* NbTiZr<sub>2</sub>Ge<sub>2</sub> (space group P-4m2): r²SCAN+SOC unit-cell volume (6 atoms) 110.1 Å³, volume per atom 18.35 Å³
* Bi<sub>2</sub>CuK<sub>3</sub>Cs<sub>2</sub> (space group R3m): DFT-r2SCAN unit-cell volume (hexagonal axes) 976.7 Å³, number of formula units Z 3, volume per atom 40.70 Å³
* CaNaSb (space group P-62m): r²SCAN+rVV10 unit-cell volume (9 atoms) 256.6 Å³
* M'-yttrium orthotantalate (space group P2/c): SevenNet-l3i5 (machine-learned potential) unit-cell volume (12 atoms) 152.4 Å³
* Ga<sub>3</sub>AlC<sub>2</sub>O<sub>2</sub> (space group Fmm2): HISS unit-cell volume 373.4 Å³, number of atoms in the cell 32, volume per atom 11.67 Å³
* MoCaRa<sub>2</sub>O<sub>6</sub> (space group Fm-3m): DFT-PBEsol unit-cell volume (40 atoms) 598.4 Å³
* GaN (gallium mononitride): PET-MAD-S 1.6 (machine-learned potential) unit-cell volume 45.48 Å³, number of formula units Z 2, volume per atom 11.37 Å³
* In<sub>5</sub>N<sub>4</sub>Sb (space group I-4): DFT-PBEsol unit-cell volume 362.8 Å³, number of atoms in the cell 20